Calculated properties

Calculations on Al₂CaSiS₆ (P1, #1) with HSE06 yield a highest vibration at Γ, without the longitudinal shift, in HSE06 of 564 cm⁻¹, a scattering efficiency of the strongest Raman line above 50 cm⁻¹ in HSE06 of 354.0 10⁻⁹ per cm and steradian, a scattering efficiency of all the Raman lines above 50 cm⁻¹, longitudinal ones aside, in HSE06 of 1076.1 10⁻⁹ per cm and steradian, a share of the strongest Raman line in the spectrum's area, in HSE06 of 33 % and a frequency of the strongest Raman line in HSE06 of 318 cm⁻¹.